Calculated properties

Ir6Li6Zn2SnGe (space group Fmm2) by LDA -> unit-cell volume 852.8 Å³, number of formula units Z 4, volume per atom 13.33 Å³